Simulation summary

tetragonal Zr4In2N (I41/amd, no. 141); r2SCAN; interband ε2 (3 eV) 17; interband ε2 (5 eV) 8.3
orthorhombic Rb(NH3)2Cl (Ibam, no. 72); r²SCAN+rVV10; volume 11.8 Å³ per atom
orthorhombic Ni2Cu3Al (Cmmm, no. 65); r2SCAN; unscreened plasma energy of free electrons 5.72 eV; least unscreened plasma energy over polarisations 4.54 eV; lowest plasmon 11.30 eV; plasmonic quality −ε1/ε2 at 633 nm 0.35; sunlight absorbed by an opaque piece 34 %; daylight through a 10 nm film 25 %
Cd3ZnSe3Te (Pm), Hg substituting for Zn, 1 in 4; PBEsol; substitution energy 0.79 eV
orthorhombic Ca3GaAlSi2 (Imm2, no. 44); r2SCAN; permittivity at 633 nm (ε1) 13; permittivity at 633 nm (ε2) 14
tetragonal FeRh4ZnIn2 (P4/mmm, no. 123); PBEsol+DMFT; largest lasting moment of a d shell in the paramagnet 3.026 μB; largest instantaneous moment of a d shell 3.142 μB
cubic HoZrCo4 (F-43m, no. 216); r2SCAN (remark: 4f moments left out); net moment 0.59 μB per atom
orthorhombic strontium orthoplumbate (Sr2PbO4) (Pbam, no. 55), T/K = 600; r2SCAN; lattice thermal conductivity 3.4 W/(m K); isotopically pure lattice thermal conductivity 3.4 W/(m K); lattice thermal conductivity in 100 nm grains 2.5 W/(m K); lattice thermal diffusivity 1.3 mm²/s; isochoric heat capacity 2.54 MJ/(m³ K); heat capacity weighted anharmonic linewidth percent of frequency 5.9
triclinic LaTi4(PO4)6 (P1, no. 1); HSE06; sizes of the largest moments within atomic spheres (Ti) 0.69 μB
monoclinic RbHB2P2O9 (P21/c, no. 14); r2SCAN; vibrational free energy (50 K) 118 meV/atom; vibrational free energy (100 K) 117 meV/atom; vibrational free energy (200 K) 109 meV/atom; vibrational free energy (298 K) 97 meV/atom; vibrational free energy (600 K) 34 meV/atom; vibrational free energy (1000 K) -98 meV/atom
monoclinic CH3Br (P21/c, no. 14); r²SCAN+D3(BJ); volume 13.3 Å³ per atom
orthorhombic HfTe6Cl6 (Pbcm, no. 57); r²SCAN+rVV10; nearest neighbours (Hf–Cl) 2.42 Å; nearest neighbours (Te–Te) 2.72 Å
trigonal RbCrVI6 (P312, no. 149); r²SCAN+U+rVV10; other spins edge below the valence band top 0.74 eV; other spins edge above the conduction band bottom 1.87 eV
C15H15ClN2O3 (P-1); HSE06; calculated least direct gap 3.97 eV; calculated band gap with spin-orbit coupling 3.84 eV
triclinic Li8Sr3Ca3Si4N12 (P1, no. 1); HSE06; calculated band gap 3.88 eV
AgAl2SbSe2 (I-4m2); r²SCAN+rVV10; net moment 0.00 μB per atom